DFT results

| compound | space group | case | method | result |
|---|---|---|---|---|
| L12 Pt3Ti | Pm-3m | - | WC | mean Fermi speed 2.490 10⁵ m/s |
| ZrGeO<sub>4</sub> (zirconium germanate) | I4<sub>1</sub>/a, tetragonal | +4.5% shear strain between [100] and [001] | SevenNet-l3i5 (machine-learned potential) | elastic strain energy 4.428 meV atom⁻¹; shear stress 2.892 GPa |
| Li2ScNpCl8 | P2/m | - | r²SCAN+rVV10 | hole effective mass along [101] 1.7 m_0 |
| YScAu2Si2 | P3m1 | - | r²SCAN | ⟨q<sub>Bader</sub>⟩(Y) 1.76 e; ⟨q<sub>Bader</sub>⟩(Sc) 1.64 e; ⟨q<sub>Bader</sub>⟩(Au) -1.46 e; ⟨q<sub>Bader</sub>⟩(Si) -0.24 e |